Calculated properties

DFT (LDA) run on AtBa2O6Rb (space group R-3, No. 148) finished: unit cell volume (hexagonal axes) = 521.2 Å³, number of atoms in the cell = 30, volume per atom = 17.37 Å³
GFN1-xTB (tight binding) run on As2B7N3Sb2 (space group R3m, No. 160) finished: cell volume (hexagonal axes, 42 atoms) = 472.0 Å³